DFT results

According to r²SCAN+rVV10, rhombohedral Cl6H3Tl in R3m has a nearest neighbours (H–Cl) of 1.29 Å and a nearest neighbours (Tl–Cl) of 2.63 Å.
At the r²SCAN level, hexagonal ZnGa3Al3 intermetallic in P63/m shows a states at the Fermi level of 0.37 per eV per atom.
At the r²SCAN level, monoclinic Ba2Cu2US5 (barium copper uranium sulfide) in C2/m (T/K = 300) shows a cubic forces at classical thermal displacements percent of harmonic of 22, a four phonon percent of heat carrying phonons scattering of 10 and a tunnelling percent of conductivity of 6.
According to LDA, a neutral zinc-site vacancy in hexagonal Mg7Zn intermetallic in P-6m2 (supercell size: 48 atoms) (remark: doubtful) has a density of states within about 0.4 eV of the Fermi level of 0.335 states/eV per atom.
At the MACE-MPA-0 (machine-learned potential) level, rhombohedral NaBiHf2O6 (sodium bismuth hafnium oxide) in R3 (uniaxial [11-20] strain of +3%) shows a volume of 13.9 Å³ per atom.
At the r²SCAN level, orthorhombic TaNbAuZn intermetallic in Cmm2 shows a states at Fermi level with spin-orbit coupling of 0.51 per eV per atom.
At the r²SCAN+SOC level, tetragonal YPt3Ge (yttrium platinum germanide) in P4mm shows a calculated band gap of 0.00 eV.
At the r²SCAN+U level, monoclinic MnO3Si in P21/c shows a calculated least direct gap of 3.30 eV.